{"formula": "V3CrN4", "sg": "R-3m", "xc": "GGA-PBEsol", "degree of spin polarisation around EF [%]": 2.75}